Calculated properties

r2SCAN+rVV10 run on intermetallic Ti₂TaMo₂ (I4/mmm) (remark: the magnetic order is undecided) finished: total magnetic moment per formula unit = 0.81 μB
DFT (r2SCAN) run on manganese palladium arsenide (MnPdAs) (P2₁/m) finished: total spin moment per formula unit = 0.00 μB
DFT (r2SCAN) run on scandium zirconium oxide (ScZr₂O₂) (R3̄m) finished: total magnetic moment = 0.00 μB/formula unit
DFT (r2SCAN) run on FeNiP (P4/nmm) finished: net moment per formula unit = 0.00 μB
DFT (PBE) run on magnesium indium sulfide (Fd3̄m) finished: total magnetic moment per formula unit = 0.00 μB
revPBE run on uranium trisilicide (Pm3̄m) finished: net magnetic moment = 0.00 μB per formula unit
HSE06+D3 run on phosphoryl dibromide fluoride (Pnma) finished: total magnetization per formula unit = 0.00 Bohr magnetons
DFT (PBEsol) run on Mn2Ni5Co (P3m1) (remark: another spin order may be lower) finished: magnetic moment per formula unit = 3.40 μB
DFT (r2SCAN) run on C14 TiZn2 (P63/mmc) finished: net moment = 1.38 μB/formula unit
DFT (r2SCAN) run on intermetallic Mg₃Ni₂ (Cmmm) finished: magnetic moment per formula unit = 0.00 μB
DFT (r2SCAN) run on intermetallic Y₂In (P6₃/mmc) (remark: the magnetic order is undecided) finished: total magnetic moment = 0.00 μB/formula unit
DFT (r2SCAN) run on cesium copper gallium fluoride (CsCuGaF₆) (Imma) finished: magnetic moment = 0.00 μB per formula unit
r2SCAN+rVV10 run on cerium uranium selenide (CeU₂Se₆) (C2/m) finished: total spin moment = 0.00 μB/formula unit
DFT (r2SCAN) run on lithium cerium antimonide (Li₃CeSb₂) (P3̄m1) (remark: other calculations of this phase find no net moment) finished: total moment μ_tot = 1.00 μB per formula unit
DFT (r2SCAN) run on CaFeO(BO₃) (Cm) finished: net magnetic moment = 0.00 μB per formula unit
HSE06+D3 run on HfSbSiSe6 (P-1) finished: magnetic moment = 0.00 μB/formula unit
r2SCAN+rVV10 run on intermetallic TiGaAl₂ (I4/mmm) finished: total spin moment = 0.00 μB per formula unit
DFT (PBEsol) run on intermetallic Ta₂Al₅Co (Cmmm) (remark: not the ground state) finished: magnetic moment per formula unit = 2.32 μB
DFT (r2SCAN) run on 6H-perovskite Ba₃MgSb₂O₉ finished: net moment per formula unit = 0.00 μB
PBE+U run on cesium magnesium cobalt fluoride (Cs₄MgCo₃F₁₂) (Im3̄m) (remark: another spin order may be lower) finished: magnetic moment = 9.0 μB/formula unit
DFT (r2SCAN) run on YAB (YAB) (R32) finished: net magnetic moment = 0.00 μB/formula unit
LDA+U run on alpha-manganese(II) sulfate (remark: other calculations of this phase find no net moment) finished: magnetic moment = 5.00 μB/formula unit
DFT (r2SCAN) run on V3Co (Fm-3m) finished: magnetic moment per formula unit = 0.81 μB
DFT (r2SCAN) run on zirconium gold hydride (Zr₂AuH₂) (I4/mmm) finished: total magnetic moment per formula unit = 0.00 μB
hybrid DFT (HSE06) run on rock-salt lithium iodide finished: total spin moment per formula unit = 0.00 μB
r2SCAN+U+rVV10 run on V₂I₃Br₃ (Pm) finished: magnetic moment = 0.00 μB/formula unit
BLYP run on LaNiO₆Cl (P312) (remark: not the ground state) finished: magnetic moment per formula unit = 0.00 μB
DFT (r2SCAN) run on Cs2CuBeF6 (P-1) (remark: the magnetic order is undecided) finished: net magnetic moment = 1.0 μB/formula unit
DFT (r2SCAN) run on tantalum rhenium oxide (TaReO₆) (Fm3̄m) finished: net moment = 0.00 μB/formula unit
r2SCAN+rVV10 run on indium gallium telluride (InGa₃Te₄) (P2/m) finished: total magnetic moment = 0.00 μB/formula unit
DFT (PBEsol) run on Zr6ReBi2 (P-62m) finished: magnetic moment = 0.00 μB/formula unit
HSEsol run on CsNaCdTe2 (I-4m2) finished: magnetic moment = 0.00 μB per formula unit